At the PET-MAD-S 1.6 (machine-learned potential) level, SnSi<sub>3</sub>C<sub>2</sub>Ge<sub>2</sub> in Pmm2 (remark: doubtful: it relaxed to a cell whose proportions differ from the given one's by over 8%) shows a unit-cell volume of 131.1 Å³ and a number of formula units Z of 1.
At the r2SCAN meta-GGA level, Gd<sub>2</sub>CuSe<sub>4</sub>O<sub>12</sub> in P2<sub>1</sub>/c shows a unit-cell volume (Z = 2) of 559.0 Å³ and a volume per atom of 14.71 Å³.
At the r2SCAN meta-GGA level, CaFe<sub>2</sub>C<sub>4</sub>O<sub>12</sub> in P-1 shows a unit-cell volume of 211.1 Å³ and a number of atoms in the cell of 19.
At the r2SCAN meta-GGA level, SnZn<sub>2</sub>Ba in R-3m shows a unit-cell volume (hexagonal axes, 12 atoms) of 327.7 Å³ and a volume per atom of 27.31 Å³.
According to DFT (PBE), LiKSO<sub>4</sub> in P6<sub>3</sub> has a unit-cell volume of 207.8 Å³ and a number of formula units Z of 2.
At the r2SCAN meta-GGA level, Zn<sub>5</sub>ZrLa<sub>4</sub> in P4/mmm shows a unit-cell volume (10 atoms) of 245.7 Å³.
According to HSE06 hybrid DFT, BaSrIrNiO6 in F-43m has a unit-cell volume (Z = 4) of 502.1 Å³.
At the DFT (PBEsol) level, HoNaRb<sub>2</sub>F<sub>6</sub> in I4/m shows a unit-cell volume (Z = 2) of 343.9 Å³.
At the r2SCAN meta-GGA level, Ru<sub>6</sub>Si in Cmcm shows a unit-cell volume of 381.1 Å³, a number of formula units Z of 4 and a volume per atom of 13.61 Å³.
According to HSE06 hybrid DFT, BeFe8Ga7Te8O48 in P1 has a unit-cell volume of 756.0 Å³ and a number of formula units Z of 1.
According to r²SCAN+D4, NO<sub>2</sub>Br in Pmmn has a unit-cell volume (Z = 2) of 160.6 Å³.
At the r2SCAN meta-GGA level, FeBaK<sub>2</sub>S<sub>4</sub> in C2 shows a unit-cell volume (Z = 2) of 449.4 Å³.
According to PET-OMat-S (machine-learned potential), ZnTaTi<sub>2</sub> in P4/mmm has a unit-cell volume of 66.80 Å³ and a number of formula units Z of 1.
At the r2SCAN meta-GGA level, Mn<sub>2</sub>CuTl<sub>2</sub>Se<sub>6</sub> in C2/m shows a unit-cell volume (22 atoms) of 532.0 Å³.
According to MS1, Ta<sub>3</sub>C<sub>2</sub>S in P6<sub>3</sub>/mmc has a unit-cell volume (12 atoms) of 149.2 Å³ and a volume per atom of 12.44 Å³.
At the r²SCAN+rVV10 level, ThTl<sub>6</sub>I<sub>10</sub> in P-1 shows a unit-cell volume (Z = 1) of 706.3 Å³ and a volume per atom of 41.55 Å³.
According to r²SCAN+rVV10, Ga<sub>2</sub>Ni<sub>2</sub>YMg in C2/m has a unit-cell volume (12 atoms) of 197.2 Å³.
According to DFT (PBE), RuRhAl2 in Fm-3m has a unit-cell volume (Z = 4) of 217.0 Å³.
According to r²SCAN+D3(BJ)-ATM, BiY<sub>4</sub>P<sub>3</sub>S<sub>4</sub> in I-42m has a unit-cell volume of 494.1 Å³ and a number of atoms in the cell of 24.
According to PBE+D3(BJ), HfSnS3Se in P3m1 has a unit-cell volume (6 atoms) of 137.4 Å³.
According to DFT (PBEsol), RuMo in P-6m2 has a unit-cell volume (2 atoms) of 28.62 Å³.
According to DFT (PBEsol), V2F in Fmmm has a unit-cell volume (12 atoms) of 143.3 Å³.
According to DFT (PBEsol), GaAuZr in P6<sub>3</sub>/mmc has a unit-cell volume (Z = 2) of 106.3 Å³.
According to r²SCAN+rVV10, In<sub>2</sub>MnCuTe<sub>4</sub> in I-42m has a unit-cell volume of 511.8 Å³ and a number of formula units Z of 2.
According to HSE06 hybrid DFT, MnLaBaF<sub>7</sub> in P2<sub>1</sub>/c has a unit-cell volume (Z = 4) of 594.8 Å³.
According to EAM (force field), W5Mo in C2/m has a unit-cell volume of 190.5 Å³, a number of atoms in the cell of 12 and a volume per atom of 15.87 Å³.
At the PET-MAD-S 1.6 (machine-learned potential) level, Cd<sub>6</sub>S<sub>4</sub>SeTe in P3m1 shows a unit-cell volume (12 atoms) of 328.4 Å³.
At the DFT (PBE) level, Ir2GaAs in P-6m2 shows a unit-cell volume (Z = 1) of 66.70 Å³.
According to r2SCAN meta-GGA, CaBiO2Cl in P21/m has a unit-cell volume of 198.2 Å³, a number of atoms in the cell of 10 and a volume per atom of 19.82 Å³.
At the rVV10 level, La<sub>2</sub>Te<sub>2</sub>S in R-3m shows a unit-cell volume (hexagonal axes) of 536.6 Å³ and a number of formula units Z of 3.
At the r²SCAN+rVV10 level, CdZnInOF5 in Pc shows a unit-cell volume (Z = 2) of 237.6 Å³.
According to DFT (PBE), AlAg<sub>3</sub>Na in P6/mmm has a unit-cell volume (10 atoms) of 199.2 Å³.